formula	symmetry	method	result
BiInSeS<sub>2</sub>	P2<sub>1</sub>/m	HSE06 with spin–orbit coupling	S<sub>undoped</sub>(900 K) -294 μV K⁻¹
As<sub>5</sub>Te<sub>7</sub>I	Cm	HSE06 with spin–orbit coupling	Seebeck coefficient α without doping (third most conductive axis, T = 300 K) -360 μV K⁻¹; Seebeck coefficient α without doping (third most conductive axis, T = 600 K) -138 μV K⁻¹; Seebeck coefficient α without doping (third most conductive axis, T = 900 K) -122 μV K⁻¹